Computed values

Ca2O4Ti (Pnma), at 600 kelvin / DFT-r2SCAN / phononic part of the thermal conductivity: 3.3 W m-1 K-1 / lattice thermal conductivity κ_pure of isotopically pure material: 3.3 W m-1 K-1 / κ_ph with boundary scattering for 100 nm grains: 2.7 W m-1 K-1 / lattice contribution to the thermal diffusivity: 1.3 mm²/s / volumetric heat capacity at constant volume: 2.60 MJ/(m³ K) / mode-heat-capacity-weighted average anharmonic linewidth as a percentage of frequency: 3.6